DFT results

Crystal & Space group & Functional & Result \\
\hline
Zr$_{5}$Mn$_{3}$ & P4/mmm, #123 & SCAN+rVV10 & cell volume 142.3 Å³; number of atoms in the cell 8; volume per atom 17.78 Å³ \\
Pb$_{3}$MoO$_{6}$ & Pnma, #62 & DFT-HSE06 & cell volume (Z = 4) 768.4 Å³ \\